Computed values

According to DFT (r2SCAN), Ag3In2Ga5 [C2/c] has a formation energy of 0.06 eV per atom.
According to DFT (LDA), tetragonal PbSnIr [P4/nmm] (1/1 superlattice) has a formation energy of -0.10 eV per atom.
At the MACE-MPA-0 (machine-learned potential) level, trigonal PtRbCsC2 [P3m1] shows a formation energy of -0.13 eV per atom.
At the DFT (r2SCAN) level, tetragonal AlPdRhTi [I-4m2] shows a formation energy of -0.90 eV per atom.
At the DFT (r2SCAN) level, orthorhombic HgAs2 [Pna21] shows a formation energy of 0.03 eV per atom.
According to AM05, tetragonal ZrYTe [P4/nmm] (remark: doubtful: it includes the strain energy of another functional's geometry) has a formation energy of -0.91 eV per atom.
At the DFT (r2SCAN) level, monoclinic NiCaGe [P21/c] shows a formation energy of -0.59 eV per atom.
At the DFT (r2SCAN) level, Na3PO4 [P-43n] shows a formation energy of -2.33 eV per atom. Experimentally, Na3PO4 (P-421c) has a formation enthalpy of -1920 kJ/mol, or -2.487 eV/atom (298 K).
At the DFT (r2SCAN) level, Ti2GaSi [P21/m] shows a formation energy of -0.65 eV per atom.
At the DFT (r2SCAN) level, monoclinic VSr3O4N [P21/c] shows a formation energy of -2.71 eV per atom.
At the rVV10 level, HfVPtS6 [Cm] shows a formation energy of -0.98 eV per atom.
According to DFT-PBEsol, orthorhombic YCa3Te4 [Cmmm] has a formation energy of -1.58 eV per atom.
According to hybrid DFT (HSE06), SrCoRuO5 [P21/c] has a formation energy of -1.59 eV per atom.
According to r²SCAN+D3(BJ), trigonal TeAs2 [P-3m1] has a formation energy of 0.05 eV per atom.
At the r²SCAN+U level, monoclinic SrMnO6S [P21] shows a formation energy of -2.23 eV per atom.
According to DFT (r2SCAN), α-FeF3 has a formation energy of -2.62 eV per atom. In experiments on it, the formation enthalpy is -1042 kJ/mol (298 K).